Calculated properties

| Crystal | Symmetry | Case | Functional | Result |
|---|---|---|---|---|
| Na4PdP2S8 | #2 | - | HSE06 hybrid DFT | theoretical minimum direct band gap 2.77 eV; theoretical band gap in the presence of spin-orbit coupling 2.74 eV |
| InGa4P2Sb3 | #160 | neutral interstitial phosphorus (P_i), 30-atom cell | BLYP | DOS near E_F (about ±0.4 eV) 0.135 states/eV per atom |